Calculated properties

Compound; Space group; Functional; Result
ThAgLiK2O4; #8; r2SCAN meta-GGA; "conventional cell volume 300.3 Å³; number of formula units Z 2; volume per atom 16.68 Å³"
Ta2Rh2In; I4/mmm; r2SCAN meta-GGA; "conventional cell volume 168.8 Å³; number of atoms in the cell 10; volume per atom 16.88 Å³"